- LaOS in Cmce: r2SCAN + spin-orbit coupling intrinsic thermopower at 900 K -88 uV/K
- ZnO(000-1) with an YB12 overlayer: r2SCAN areal energy density of the interface -2.06 J m-2
- Al2V3 in C2/c: r2SCAN average net Bader charge per V atom 0.10 e, average net Bader charge per Al atom -0.15 e
- BaO5Y2Zn in Pnma, ISPIN = 1: r2SCAN+U density 6.14 g cm⁻³
- Zn4SeTe3 in Cmmm: PBEsol lowest zone-center optical phonon frequency (negative if imaginary) -32.28 1/cm
- anti-CdCl2-type Cs2O in R-3m: r2SCAN + spin-orbit coupling energy separation of the spin-split valence bands 0.00 meV, spin-splitting parameter α of the valence band 0.00 eV Å, spin splitting of the conduction band 0.00 meV, CB spin-splitting coefficient α 0.00 eV Å
- AgAs3La2Rh4 in P-4m2, Ag_La×, 30 atoms per supercell: r2SCAN+SOC N(E) within ~0.4 eV of EF 0.512 states/eV per atom
- LiZr5P6 in C2/m: r2SCAN wavelength at the reflectance minimum 670 nm, R_min at the reflectivity dip 37 %
- In6Y5 in Immm: r2SCAN R at λ = 450 nm 58 %, R at λ = 550 nm 55 %, R at λ = 633 nm 54 %, R at λ = 650 nm 54 %
- F6LiRbZn in P312: vdW-DF-C09 (remark: without LO-TO splitting) highest phonon wavenumber at q = 0 (without LO–TO splitting) 446 1/cm
- Ti4GaC3 in P63/mmc: r2SCAN bulk resistivity times mean free path along the axis where the product is largest 76.9 ×10⁻¹⁶ Ω m²
- GePdSr2 in Amm2: r2SCAN plasma frequency ωp 2.81 eV, RMS Fermi velocity 4.14 ×10⁵ m/s, ρ0 × λ 29.5 ×10⁻¹⁶ Ω m², minimum plasma frequency 1.33 eV, maximum Drude plasma frequency 4.32 eV, product of bulk resistivity and mean free path (ρ0λ) along the optimal axis 14.6 ×10⁻¹⁶ Ω m²
- AgCl4CsCu in P21/m: HSE06 theoretical bandgap 1.33 eV
- NbO8Zr3 in P-43m: HSE06 formation energy per atom -3.23 eV/atom
- BaCaCu2 in Amm2: r2SCAN absolute value of the nuclear quadrupole coupling constant of calcium 2.20 MHz, highest nuclear quadrupole resonance frequency of calcium 0.460 MHz
- GeSi in P-6m2, under biaxial strain of +1% in the (0001) plane: r2SCAN a 3.945 Å, c lattice constant 6.437 Å, density 3.857 g cm⁻³, mean nearest-neighbour distance 2.390 Å, shortest Ge–neighbor distance in the first coordination shell 2.414 Å, first-shell Ge bond distance (max.) 2.471 Å
- O12Ru2ScSr6(110) slab in C2/m, terminated by Sr over O and ScO and, on the other side, terminated by O over Sr: r2SCAN surface energy averaged over both terminations 1.16 J m-2, half the trace of the mean surface stress tensor (tensile positive) 1.0 N/m
- Al4CoFe3 in R3, ISPIN = 1: r2SCAN cell volume per atom 11.9 Å³/atom
- Ba2GdInTe5 in Cmc21: RPBE formation energy per atom -1.32 eV/atom
- BaCa2Te3 in P-3m1, (01-14) surface: r2SCAN+rVV10 surface ionization potential (IP) 4.63 eV
- AuCaPd2 in P4/mmm: r2SCAN real dielectric function ε1(633 nm) 1.5, imaginary part of the relative permittivity at 633 nm 20
- Ni3Se8Ta2 in Pbam: r2SCAN cell volume per atom 21.6 Å³/atom
- BaCaGaPt in Amm2: r2SCAN C44 16.3 GPa, C55 14.6 GPa, C66 17.5 GPa
- Se3UV in Pnma, temp. 600 K: r2SCAN median mean free path of heat carriers 8.1 nm, thermal-conductivity-weighted median phonon group velocity 1.7 km/s, median phonon scattering time for heat-carrying modes 4.4 ps